ZnCrSnF₆ in #9 by r2SCAN+U → electron effective mass at 20° from [101] 0.77 m_0, b-axis electron effective mass 2.1 m_0, electron effective mass at 15° from [101̄] 2.5 m_0